First-principles data

CdPbHg4Zn2Te8 (Cm, #8) | r2SCAN | cell volume V (Z = 2) 1082 Å³
Zn4SnTe5 (Imm2, #44) | PET-OMat-S (machine-learned potential) | cell volume V 647.7 Å³ | number of formula units Z 2 | volume per atom 32.39 Å³
FeB-type YPt (Pnma, #62) | PET-MAD-S 1.6 (machine-learned potential) | cell volume V (Z = 4) 176.3 Å³
Ag12Sn3Sb (Fmm2, #42) | PET-MAD-S 1.6 (machine-learned potential) | cell volume V 1218 Å³ | number of atoms in the cell 64 | volume per atom 19.04 Å³
Ba3CaSe4 (Cmmm, #65) | PBEsol0+SOC | cell volume V (16 atoms) 525.6 Å³
SiAs2O7 (P63/m) | MACE-MPA-0 (machine-learned potential) | cell volume V 271.0 Å³ | number of formula units Z 2
rock-salt CaSe (Fm-3m) | optB88-vdW | cell volume V (8 atoms) 208.0 Å³
SrHgO2 (R-3m, #166) | r2SCAN | cell volume V (hexagonal axes, Z = 3) 244.9 Å³
K5Sr2O2 (P4/mmm) | BEEF-vdW | cell volume V (Z = 3) 1355 Å³
FePd2Cu (P4/mmm, #123) | r2SCAN+rVV10 | cell volume V (4 atoms) 53.40 Å³ | volume per atom 13.35 Å³
AlInSb2 (P-4m2) | PBEsol | cell volume V 127.3 Å³ | number of formula units Z 1
Ni7Cu2 (P-62m, #189) | PBEsol | cell volume V (9 atoms) 95.90 Å³
Zr2N (P42/mnm, #136) | PBE | cell volume V 98.43 Å³ | number of atoms in the cell 6
ilmenite-type MnGeO3 (R-3) | MACE-MPA-0 (machine-learned potential) | cell volume V (hexagonal axes) 332.3 Å³ | number of formula units Z 6
PbSnSSe (Pmm2, #25) | r2SCAN+rVV10 | cell volume V (Z = 2) 208.5 Å³ | volume per atom 26.06 Å³
orthorhombic silver indium sulfide | HSE06 | cell volume V 397.0 Å³ | number of atoms in the cell 16
InAu2Al (P4/mmm, #123) | MACE-MPA-0 (machine-learned potential) (remark: doubtful: it relaxed to a cell whose proportions differ from the given one's by over 8%) | cell volume V 75.91 Å³ | number of formula units Z 1 | volume per atom 18.98 Å³
Hf2PdSb3 (P-4m2) | LDA | cell volume V 126.2 Å³ | number of formula units Z 1 | volume per atom 21.04 Å³
In2GaAlSb4 (Pm) | PBEsol | cell volume V 253.3 Å³ | number of formula units Z 1
CsPdI3 (C2/m, #12) | HSE06 | cell volume V 948.3 Å³ | number of atoms in the cell 20
AsNbO4 (Pnna, #52) | PBEsol | cell volume V (Z = 4) 318.7 Å³
NiZnInSn (P3m1, #156) | SevenNet-0 (machine-learned potential) | cell volume V 77.80 Å³ | number of formula units Z 1 | volume per atom 19.45 Å³
CsCl-type rhodium aluminide | PBEsol | cell volume V (2 atoms) 26.25 Å³
AuSi (Pmma) | r2SCAN | cell volume V 611.2 Å³ | number of atoms in the cell 32
trigonal selenium (P3221, #154) | r2SCAN+D3(BJ) | cell volume V 81.01 Å³ | number of atoms in the cell 3
IrGa4Al (I4/mcm, #140) | PET-OMat-S (machine-learned potential) | cell volume V 407.9 Å³ | number of formula units Z 4
Sr6Mg23Bi (Fm-3m) | r2SCAN | cell volume V (120 atoms) 3407 Å³
KICl2 (P63/mmc) | SevenNet-0 (machine-learned potential) (remark: doubtful: it relaxed to a cell whose proportions differ from the given one's by over 8%) | cell volume V (8 atoms) 350.7 Å³
lead zirconate (P4mm, #99) | PBE | cell volume V 74.80 Å³ | number of formula units Z 1 | volume per atom 14.96 Å³
SrLiZn (P4/nmm, #129) | HSE06 (remark: doubtful: it relaxed to a cell whose proportions differ from the given one's by over 8%) | cell volume V (6 atoms) 169.4 Å³
BaAg2 (I41/amd, #141) | r2SCAN | cell volume V 363.2 Å³ | number of atoms in the cell 12 | volume per atom 30.27 Å³
ytterbium orthovanadate (P4/nbm, #125) | r2SCAN | cell volume V (12 atoms) 135.1 Å³